Compound  Space group  Theory  Hyperbolic bandwidth [eV]  Average imaginary part of the interband relative permittivity (800–2500 nm)
Ti2Pd3Ag  P4/mmm  DFT (r2SCAN)  0.00  40